Simulation summary

wurtzite-stannite Cu2MgSiSe4; DFT (r2SCAN); rms deviation of selenium atoms from their equilibrium positions along one axis at 0 K 4.3 pm; rms deviation of selenium atoms from their equilibrium positions along one axis at room temperature 10.1 pm
Ba4OF6 (No. 186); DFT (r2SCAN) (remark: without LO-TO splitting); top zone-centre optical mode 418 cm^-1
perovskite LaLuO3; hybrid DFT (HSE06); magnetic moment 0.00 μB per atom
K3GaTe3 (No. 14); DD-r2SCANH with spin-orbit coupling; calculated band gap Eg 2.85 eV
Zr4Ti3 (No. 176); DFT (r2SCAN); plasma energy 2.51 eV; root-mean-square Fermi velocity 2.22 ×10⁵ m/s; bulk resistivity × electron mean free path 18.8 ×10⁻¹⁶ Ω m²; smallest intraband plasma frequency 2.14 eV; plasma frequency along the direction where it is highest 3.11 eV; ρλ product along the best axis 12.6 ×10⁻¹⁶ Ω m²
BiAlAsO6 (No. 163); HSE06 with spin–orbit coupling; σaa/τ at zero doping and T = 300 K 86 ×10¹⁸ per Ω m s; σaa/τ at zero doping and T = 600 K 110 ×10¹⁸ per Ω m s; σaa/τ at zero doping and T = 900 K 120 ×10¹⁸ per Ω m s; undoped electrical conductivity over relaxation time along the c axis at room temperature 190 ×10¹⁸ per Ω m s; undoped electrical conductivity over relaxation time along the c axis at 600 K 220 ×10¹⁸ per Ω m s; undoped electrical conductivity over relaxation time along the c axis at 900 K 240 ×10¹⁸ per Ω m s
YNiSb(110) with a Pt2Ge3(100) overlayer; r2SCAN+rVV10 with HSE06 band edges (remark: this method failed a lab check: a barrier's change between two metals on one substrate); Ec − EF at the interface 0.233 eV; EF − Ev at the interface 0.168 eV
NbNi2 (No. 71); DFT-PBEsol; spectral reflectance at 589 nm 57.42 %; refractive index at a wavelength of 589 nm 4.274; imaginary part of the refractive index at 589 nm 3.513; refractive index at a wavelength of 193 nm 0.927; imaginary part of the refractive index at 193 nm 2.368
CuP15(-111) surface (No. 2), outermost layer P, subsurface P, CuP, P, P and 6 P, from the bulk band edges; hybrid DFT (HSE06); surface electron affinity 3.74 eV
K2SbF5 (P21/c); DFT (r2SCAN); E_form -2.83 eV/atom
TiNbRu3Ga (Amm2); MACE-MPA-0 (machine-learned potential); wavenumber of the lowest-lying optical phonon at the Brillouin zone centre (negative if imaginary) 123.2 cm^-1
U2Co3Si (No. 194), neutral Va_Si defect, at the Si-rich extreme; DFT (r2SCAN); E_form 3.99 eV
AuAsO4 (C2/c), Si on As's site; hybrid DFT (HSE06) (remark: further charges may be stable); ε(0/-) − Ev 1.20 eV; Ec − ε(0/-) 2.52 eV
MgZrGa2 (No. 123); DFT-PBEsol; incompressibility 93 GPa
AgInW2O8 (No. 13), Va_O defect, on the 4g position, fractional coordinates 0.15, 0.13, 0.62; r2SCAN with HSE06 band edges; number of unpaired spins in charge state +2 0.00; number of unpaired spins in charge state +1 1; number of unpaired spins in charge state 0 0.00; number of unpaired spins in charge state -1 1
BaHf(BO3)2 (No. 167), O_i defect, defect formation energy minimized over growth conditions; r2SCAN with HSE06 band edges (remark: further charges may be stable); defect formation energy ΔHD,q (q = +1, EF = EV) 2.10 eV; defect formation energy ΔHD,q (q = 0, EF = EV) 2.80 eV; defect formation energy ΔHD,q (q = -1, EF = EV) 5.00 eV; defect formation energy ΔHD,q (q = -2, EF = EV) 7.13 eV
BaSrCu4V4O16 (No. 122); hybrid DFT (HSE06); largest absolute integrated magnetization in any Cu atomic sphere 0.75 Bohr magnetons
Bi2Cu3O6 (No. 166); r2SCAN+U+rVV10; density 7.15 g/cm3; energy above the convex hull of competing phases 137 meV per atom
Mg3Pd3Zn2 (No. 71); hybrid DFT (HSE06) (remark: doubtful: it relaxed to a cell whose proportions differ from the given one's by over 8%); volume 15.7 Å³ per atom
FeB-type HfSi (No. 62), positive charge carriers (holes); r2SCAN with spin–orbit coupling (remark: The undoped crystal's own electrons and holes change the coefficient by 10 μV/K or more up to 10²¹ per cm³ at 300 K, up to 10²¹ at 600 K and up to 10²¹ at 900 K, and the second set's often at heavier doping and lower temperature too. Those values, of which some even have their sign reversed, hang on the overlap, and on giving electrons and holes the same relaxation time. HSE06 gives these bands no gap); thermoelectric power at room temperature and a carrier density of 1e+18 cm⁻³ -19 μV/K; thermoelectric power at room temperature and a carrier density of 1e+19 cm⁻³ -19 μV/K; thermoelectric power at room temperature and a carrier density of 1e+20 cm⁻³ -18 μV/K; thermoelectric power at room temperature and a carrier density of 1e+21 cm⁻³ 2 μV/K
La2Au4Zn5 (Fmmm); DFT (r2SCAN); resistivity × MFP, worst axis 34.8 ×10⁻¹⁶ Ω m²
Ba4GeP (No. 123), shear strain of +1.8% between the [110] and [001] directions; DFT (r2SCAN); wavenumber of the lowest-lying optical phonon at the Brillouin zone centre (negative if imaginary) 33.18 cm^-1
MnCu (P4/mmm), on the lattice of MnPd; hybrid DFT (HSE06); calculated band gap Eg 0.00 eV
MoAl5 (No. 182), conduction electrons; r2SCAN with spin–orbit coupling (remark: The undoped crystal's own electrons and holes change the coefficient by 10 μV/K or more up to 10²¹ per cm³ at 300 K, up to 10²¹ at 600 K and up to 10²¹ at 900 K, and the second set's often at heavier doping and lower temperature too. Those values hang on the overlap, and on giving electrons and holes the same relaxation time. HSE06 gives these bands no gap); maximum power factor divided by relaxation time at room temperature 0.0035 ×10¹⁰ W/(m K² s)